When Ag2FeAlO4 (P-3m1) is calculated with HSE, the maximum absolute site-projected moment within Fe spheres is 4.02 μ_B and the maximum absolute site-projected moment within O spheres is 0.28 μ_B.